Computed values

r²SCAN+rVV10 run on SnRu2Mo4Se8 in P-1 finished: total spin moment = 0.00 μB per formula unit